First-principles data

According to PBEsol, bcc tungsten has a unit cell volume (2 atoms) of 31.41 Å³ and a volume per atom of 15.71 Å³.

According to r2SCAN, FeSi3 (space group P-1) has a cell volume V of 893.4 Å³, a number of formula units Z of 16 and a volume per atom of 13.96 Å³.

At the r2SCAN level, Sc3AsS (space group Pnma) shows a cell volume V (20 atoms) of 383.6 Å³ and a volume per atom of 19.18 Å³.

At the r2SCAN+rVV10 level, HfTiBS (space group R3m) shows a conventional cell volume (hexagonal axes, Z = 3) of 173.9 Å³ and a volume per atom of 14.49 Å³.

At the GFN1-xTB (tight binding) level, NbV3C4 (space group Pm-3m) shows a volume of the unit cell of 70.49 Å³, a number of formula units Z of 1 and a volume per atom of 8.811 Å³.

According to PBEsol, WMoN2 (space group P-6m2) has a volume of the conventional unit cell of 78.88 Å³ and a number of formula units Z of 2.

At the AM05 level, HfTiSn2C4 (space group P3m1) shows a unit cell volume of 121.6 Å³ and a number of formula units Z of 1.

According to LDA, AlP (space group P63/mmc) has a unit-cell volume of 95.44 Å³ and a number of atoms in the cell of 4.